When α-polonium is calculated with r2SCAN+rVV10, the unit cell volume is 36.44 Å³ and the number of atoms in the cell is 1.

We ran r2SCAN on Hg₄SSeTe₂ (P4̄2m, #111) and found that its unit cell volume is 253.1 Å³ and its number of formula units Z is 1.

When KYIn₂I₅Cl (P1, #1) is calculated with PBEsol, the unit cell volume is 422.1 Å³ and the number of atoms in the cell is 10.

When ZnIn2TiN4 (P-6m2) is calculated with PBEsol, the unit cell volume (Z = 1) is 105.2 Å³.

When In₅ScN₆ (P31m, #157) is calculated with WC, the unit cell volume (12 atoms) is 186.9 Å³ and the volume per atom is 15.57 Å³.

When LiPbSb (P4/nmm, #129) is calculated with r2SCAN, the unit cell volume is 155.5 Å³ and the number of formula units Z is 2.

When TiVMo₂O₆ (R3, #146) is calculated with PET-OMat-S (machine-learned potential), the unit cell volume (hexagonal axes, 30 atoms) is 353.7 Å³.

We ran MS2 on LuNi₂B₂C (lutetium nickel borocarbide) (I4/mmm, #139) and found that its unit cell volume (Z = 2) is 124.2 Å³.

When Rh₂MnSb (I4/mmm, #139) is calculated with r2SCAN, the unit cell volume is 122.3 Å³, the number of atoms in the cell is 8 and the volume per atom is 15.29 Å³.

We ran r2SCAN on RbLuO₂ (R3̄m, #166) and found that its unit cell volume (hexagonal axes) is 196.3 Å³, its number of formula units Z is 3 and its volume per atom is 16.36 Å³.

When BaCu₂Ga₂ (P4/nmm, #129) is calculated with r2SCAN, the unit cell volume (10 atoms) is 212.3 Å³.

We ran r2SCAN on HfTiMoC₃ (R3̄m, #166) and found that its unit cell volume (hexagonal axes) is 392.4 Å³ and its number of atoms in the cell is 36.